HSE06 predicts that a rhombohedral SnMgF<sub>6</sub>(11-20) slab in R-3 (13.3 Å film) has a calculated band-gap energy of 7.14 eV.
HSE06 gives trigonal InLiRbCsH<sub>6</sub> in P3m1 a calculated band-gap energy of 2.60 eV.
r²SCAN predicts that BaSrZn4 in Imm2 has a calculated band-gap energy of 0.00 eV.
r²SCAN gives MnFe4SiB2 in I4/mcm a calculated band-gap energy of 0.00 eV.